With r²SCAN, we obtain for KTlH₂Cl₄ (I422) a hydrogen electric field gradient (Vzz) of 0.54 ×10²¹ V/m², a (Vxx − Vyy)/Vzz at the H site of 0.02, a modulus of the hydrogen nuclear quadrupole coupling e²Qq/h of 0.037 MHz, a highest ν_NQR(H) of 0.028 MHz, a chlorine electric field gradient (Vzz) of 11.8 ×10²¹ V/m² and a (Vxx − Vyy)/Vzz at the Cl site of 0.15.

Calculations on CaCu5-type lanthanum pentanickel (P6/mmm) (+2.25% [0001]/[112̄0] shear strain) with PET-OMat-S (machine-learned potential) yield an E_strained − E_unstrained of 1.471 meV per atom and a τ_shear of 1.469 GPa.

Calculations on the Mg-Zn-Sn compound Mg₂Zn₃Sn (P6₃/mmc) with r²SCAN yield an unscreened Drude ħω_p of 5.88 eV, a lowest unscreened intraband plasma energy over electric-field directions of 4.71 eV, a lowest plasmon energy of 12.21 eV, a localized surface plasmon resonance quality factor −ε1/ε2 at 633 nm of 0.52, a solar-weighted absorptance of an optically thick sample of 30 % and a VLT (10 nm film) of 13 %.

Experimentally, FeTe2 (frohbergite, Pnnm) has a density of 8.067 g/cm³ (calculated from X-ray cell). With GGA-PBEsol, we obtain for pyrite-type iron ditelluride a density ρ of 8.76 g/cm³, a decomposition energy ΔEd (compound minus competing phases) of 35 meV per atom and a N(EF) of 0.17 per eV per atom.

With r²SCAN, we obtain for lutetium fluoride (Pnma) a G-modulus of 44 GPa and a Young modulus of 112 GPa.

With r²SCAN, we obtain for the Ba-La-Ag compound BaLaAg₃ (Cmcm) a net magnetization of 0.08 Bohr magnetons per atom.

Calculations on the 119Sn Mössbauer resonance in hafnium zirconium tin antimonide (HfZr₂Sn₄Sb₂) (C2) with r²SCAN yield a site-averaged isomer shift δIS (CaSnO₃ or SnO₂ reference) of 2.06 mm/s.

Calculations on LiSr₂TaN₃F (Pbca) with r²SCAN yield a lithium electric field gradient (Vzz) of -0.21 ×10²¹ V/m², a (Vxx − Vyy)/Vzz at the Li site of 0.50, a modulus of the lithium nuclear quadrupole coupling e²Qq/h of 0.204 MHz, a highest ν_NQR(Li) of 0.106 MHz, a tantalum electric field gradient (Vzz) of -22.4 ×10²¹ V/m² and a (Vxx − Vyy)/Vzz at the Ta site of 0.41.

With r2SCAN+rVV10, we obtain for ordered HfSe₀.₅S₁.₅ (P3̄m1) (at T = 300 K) a median group speed of heat-carrying modes in the direction of best heat conduction of 2.4 km/s and a median relaxation time τ of the heat carriers in the direction of maximum thermal conductivity of 33 ps.

Calculations on the Ca-Mg-Ag compound CaMg₅Ag₆ (Immm) with r²SCAN yield an occupation n_4d per Ag atom of 9.9 and a normalized first moment of the occupied Ag 4d projected density of states about EF of -5.30 eV.

With r²SCAN, we obtain for Ni2IrCu (Cmmm) a Curie point of 179 K, a MFA critical temperature Tc of 234 K, a Curie-Weiss temperature θCW of 226 K and a spin-wave bandwidth of 523 meV.

With r²SCAN, we obtain for the Ti-Zn-In compound Ti₃ZnIn₂ (P4/mmm) a net magnetization of 0.25 Bohr magnetons per atom.